Simulation summary

Ni2HfGa in P6_3/mmc; DFT-r2SCAN; formation energy relative to the convex hull 0.0 meV per atom; atomisation energy per atom 5.24 eV atom⁻¹; density of states at the Fermi energy 0.56 per eV per atom; γ_band 5.28 mJ/(mol K²); mass density 10.75 g/cc; ΔEf with SOC -0.612 eV atom⁻¹
Ti8Co3Al4 in P-4m2; DFT-r2SCAN; formation energy relative to the convex hull 88 meV per atom; atomisation energy per atom 4.74 eV atom⁻¹; density of states at the Fermi energy 0.60 per eV per atom; γ_band 21.3 mJ/(mol K²); mass density 4.79 g/cc
Pd2Pt6B in Fm-3m; DFT-r2SCAN; formation energy relative to the convex hull 29 meV per atom; atomisation energy per atom 5.49 eV atom⁻¹; density of states at the Fermi energy 1.21 per eV per atom; γ_band 25.65 mJ/(mol K²); mass density 17.65 g/cc; ΔEf with SOC -0.095 eV atom⁻¹
ZrPd5Ge in P4/mmm; DFT-r2SCAN; formation energy relative to the convex hull 0.0 meV per atom; atomisation energy per atom 5.01 eV atom⁻¹; density of states at the Fermi energy 0.25 per eV per atom; γ_band 4.13 mJ/(mol K²); mass density 10.23 g/cc
Ca4PdAg3 in P4/mmm; DFT-r2SCAN; formation energy relative to the convex hull 28 meV per atom; atomisation energy per atom 3.01 eV atom⁻¹; density of states at the Fermi energy 0.58 per eV per atom; γ_band 11.04 mJ/(mol K²); mass density 5.08 g/cc
NbFe4P2 in P4_2/mnm; DFT-r2SCAN; formation energy relative to the convex hull 73 meV per atom; atomisation energy per atom 4.97 eV atom⁻¹; density of states at the Fermi energy 0.56 per eV per atom; γ_band 9.17 mJ/(mol K²); mass density 7.40 g/cc
La2Pd3AgSi4 in P-4m2; DFT-r2SCAN; formation energy relative to the convex hull 34 meV per atom; atomisation energy per atom 4.98 eV atom⁻¹; density of states at the Fermi energy 0.39 per eV per atom; γ_band 9.2 mJ/(mol K²); mass density 7.26 g/cc
ScCuGa in P6_3/mmc; DFT-r2SCAN; formation energy relative to the convex hull 20 meV per atom; atomisation energy per atom 4.13 eV atom⁻¹; density of states at the Fermi energy 0.45 per eV per atom; γ_band 3.21 mJ/(mol K²); mass density 6.03 g/cc
Pd5Ag in Pmmn; DFT-r2SCAN; formation energy relative to the convex hull 17 meV per atom; atomisation energy per atom 3.90 eV atom⁻¹; density of states at the Fermi energy 1.13 per eV per atom; γ_band 15.96 mJ/(mol K²); mass density 11.57 g/cc
MnCu5Au4 in C2/m; DFT-r2SCAN; formation energy relative to the convex hull 38 meV per atom; atomisation energy per atom 3.72 eV atom⁻¹; density of states at the Fermi energy 0.29 per eV per atom; γ_band 6.8 mJ/(mol K²); mass density 13.44 g/cc; ΔEf with SOC -0.096 eV atom⁻¹
K8PuO6 in R-3; r2SCAN+rVV10; formation energy relative to the convex hull 18 meV per atom; atomisation energy per atom 3.63 eV atom⁻¹; density of states at the Fermi energy 0.10 per eV per atom; γ_band 3.5 mJ/(mol K²); mass density 2.96 g/cc; ΔEf with SOC -1.779 eV atom⁻¹
Nb3Ir5 in Cmmm; DFT-r2SCAN; formation energy relative to the convex hull 58 meV per atom; atomisation energy per atom 7.44 eV atom⁻¹; density of states at the Fermi energy 0.62 per eV per atom; γ_band 11.68 mJ/(mol K²); mass density 16.68 g/cc; ΔEf with SOC -0.576 eV atom⁻¹
Cu2SeF in C2/m; DFT-r2SCAN; formation energy relative to the convex hull 101 meV per atom; atomisation energy per atom 3.50 eV atom⁻¹; density of states at the Fermi energy 0.41 per eV per atom; γ_band 3.88 mJ/(mol K²); mass density 6.25 g/cc
NbMn3Ga2C2 in P3m1; DFT-r2SCAN; formation energy relative to the convex hull 72 meV per atom; atomisation energy per atom 4.86 eV atom⁻¹; density of states at the Fermi energy 0.26 per eV per atom; γ_band 4.88 mJ/(mol K²); mass density 7.10 g/cc
MgTi4GaC2 in P-6m2; DFT-r2SCAN; formation energy relative to the convex hull 45 meV per atom; atomisation energy per atom 5.50 eV atom⁻¹; density of states at the Fermi energy 0.46 per eV per atom; γ_band 8.64 mJ/(mol K²); mass density 4.42 g/cc
Ni4Pt3Zn in Pmma; DFT-r2SCAN; formation energy relative to the convex hull 54 meV per atom; atomisation energy per atom 4.82 eV atom⁻¹; density of states at the Fermi energy 0.75 per eV per atom; γ_band 14.08 mJ/(mol K²); mass density 14.33 g/cc; ΔEf with SOC -0.175 eV atom⁻¹
Y3N2S in P6_3/mmc; DFT-r2SCAN; formation energy relative to the convex hull 8 meV per atom; atomisation energy per atom 6.20 eV atom⁻¹; density of states at the Fermi energy 0.19 per eV per atom; γ_band 2.64 mJ/(mol K²); mass density 5.40 g/cc
Y5Pt2As in I4/mcm; DFT-r2SCAN; formation energy relative to the convex hull 88 meV per atom; atomisation energy per atom 5.47 eV atom⁻¹; density of states at the Fermi energy 0.70 per eV per atom; γ_band 13.12 mJ/(mol K²); mass density 7.72 g/cc; ΔEf with SOC -1.111 eV atom⁻¹
AuZn in P2/m; DFT-r2SCAN; formation energy relative to the convex hull 10 meV per atom; atomisation energy per atom 2.67 eV atom⁻¹; density of states at the Fermi energy 0.22 per eV per atom; γ_band 1.06 mJ/(mol K²); mass density 13.95 g/cc; ΔEf with SOC -0.228 eV atom⁻¹; vs measured: AuZn (Pm-3m): formation enthalpy = -46.1 kJ/mol (298 K)
C40 tantalum digermanide (TaGe2); DFT-r2SCAN; formation energy relative to the convex hull 26 meV per atom; atomisation energy per atom 5.44 eV atom⁻¹; density of states at the Fermi energy 0.39 per eV per atom; γ_band 2.76 mJ/(mol K²); mass density 11.26 g/cc; ΔEf with SOC -0.196 eV atom⁻¹; vs measured: density = 11.392 g/cm³ (CrSi2 type, X-ray density)
Cu2CdSnTe2S2 in Fmm2; r2SCAN+rVV10; formation energy relative to the convex hull 58 meV per atom; atomisation energy per atom 3.37 eV atom⁻¹; density of states at the Fermi energy 0.007 per eV per atom; γ_band 0.128 mJ/(mol K²); mass density 5.61 g/cc; ΔEf with SOC -0.335 eV atom⁻¹
Y2CoB10 in Pbam; DFT-r2SCAN; formation energy relative to the convex hull 0.0 meV per atom; atomisation energy per atom 6.33 eV atom⁻¹; density of states at the Fermi energy 0.18 per eV per atom; γ_band 5.6 mJ/(mol K²); mass density 4.53 g/cc
Fe2Co3Ni2 in C2/m; DFT-r2SCAN; formation energy relative to the convex hull 101 meV per atom; atomisation energy per atom 4.72 eV atom⁻¹; density of states at the Fermi energy 0.71 per eV per atom; γ_band 11.69 mJ/(mol K²); mass density 8.73 g/cc
Y2TiPt9 in P4/mmm; DFT-r2SCAN; formation energy relative to the convex hull 1 meV per atom; atomisation energy per atom 6.36 eV atom⁻¹; density of states at the Fermi energy 0.55 per eV per atom; γ_band 15.6 mJ/(mol K²); mass density 16.65 g/cc; ΔEf with SOC -0.981 eV atom⁻¹
MoRuB in Pnma; DFT-r2SCAN; formation energy relative to the convex hull 69 meV per atom; atomisation energy per atom 6.32 eV atom⁻¹; density of states at the Fermi energy 0.42 per eV per atom; γ_band 2.97 mJ/(mol K²); mass density 9.88 g/cc
MgAg5Ga2 in I4/mmm; DFT-r2SCAN; formation energy relative to the convex hull 39 meV per atom; atomisation energy per atom 2.75 eV atom⁻¹; density of states at the Fermi energy 0.30 per eV per atom; γ_band 5.60 mJ/(mol K²); mass density 8.53 g/cc
Sm4Co3Ga16 in P4/mmm; DFT-r2SCAN; formation energy relative to the convex hull 0.0 meV per atom; density of states at the Fermi energy 0.17 per eV per atom; γ_band 9.0 mJ/(mol K²); mass density 7.78 g/cc
Co (cobalt metal) in P4_132; DFT-r2SCAN; formation energy relative to the convex hull 60 meV per atom; atomisation energy per atom 4.67 eV atom⁻¹; density of states at the Fermi energy 0.71 per eV per atom; γ_band 1.67 mJ/(mol K²); mass density 8.97 g/cc; vs measured: Co (P63/mmc): cohesive energy = 4.39 eV per atom (enthalpy of sublimation), Sommerfeld coefficient = 4.73 mJ/(mol K²) (low-temperature specific heat); Co (hexagonal, P63/mmc): density = 8.9 g/cm³ (298 K)
NbIrGe in Pnma; DFT-r2SCAN; formation energy relative to the convex hull 138 meV per atom; atomisation energy per atom 6.40 eV atom⁻¹; density of states at the Fermi energy 0.20 per eV per atom; γ_band 1.38 mJ/(mol K²); mass density 12.71 g/cc; ΔEf with SOC -0.579 eV atom⁻¹
Sr2Pd4InSb3 in P-4m2; DFT-r2SCAN; formation energy relative to the convex hull 5 meV per atom; atomisation energy per atom 3.83 eV atom⁻¹; density of states at the Fermi energy 0.52 per eV per atom; γ_band 12.2 mJ/(mol K²); mass density 7.74 g/cc; ΔEf with SOC -0.823 eV atom⁻¹
CsCl-type CoSi in Pm-3m; DFT-r2SCAN; formation energy relative to the convex hull 154 meV per atom; atomisation energy per atom 5.02 eV atom⁻¹; density of states at the Fermi energy 0.29 per eV per atom; γ_band 1.36 mJ/(mol K²); mass density 6.85 g/cc; vs measured: CoSi (P213): Sommerfeld coefficient = 1.3 mJ/(mol K²); CoSi (cubic, P213): density = 6.6 g/cm³
Ti2Pd6Pt in C2/m; DFT-r2SCAN; formation energy relative to the convex hull 63 meV per atom; atomisation energy per atom 5.00 eV atom⁻¹; density of states at the Fermi energy 0.73 per eV per atom; γ_band 15.48 mJ/(mol K²); mass density 11.5 g/cc; ΔEf with SOC -0.586 eV atom⁻¹